{"compound": "Y6FeSb2", "space_group": "Pmm2", "method": "r²SCAN", "unit cell volume [Å³]": 496.1, "number of formula units Z": 2}
{"compound": "Mg₄PtCu", "space_group": "I422", "method": "BEEF-vdW", "unit cell volume [Å³]": 226.0, "number of formula units Z": 2}
{"compound": "WTiS₂Se₂", "space_group": "P3m1", "method": "rev-vdW-DF2", "unit cell volume (6 atoms) [Å³]": 117.5}
{"compound": "Cd2Hg2ZnSe5", "space_group": "Imm2", "method": "PET-OMat-S (machine-learned potential)", "unit cell volume (20 atoms) [Å³]": 578.4}